r2SCAN run on In2Ga4O9 [P-3c1] finished: energy of formation = -1.96 eV per atom
r2SCAN run on ZnInSbO5 [#36] finished: energy of formation = -1.63 eV per atom
r2SCAN+rVV10 run on Cs2TlPCl6 [#225] finished: energy of formation = -1.49 eV per atom
r2SCAN+rVV10 run on RbBaInBr6 (rubidium barium indium bromide) [#163] finished: energy of formation = -1.69 eV per atom
PBEsol run on RbKH2I4 [#97] finished: energy of formation = -0.93 eV per atom
PBEsol run on CuHg2GaSe4 [I-4] finished: energy of formation = -0.33 eV per atom
r2SCAN run on Hf2TaMoC4 (hafnium tantalum molybdenum carbide) [#166] finished: energy of formation = -0.73 eV per atom
PET-MAD (a learned potential that was trained on r2SCAN), at its own relaxed structure and not DFT's run on rock-salt HfN [#225] finished: energy of formation = -1.88 eV per atom [experiment: formation enthalpy = -369.3 kJ/mol (298 K)]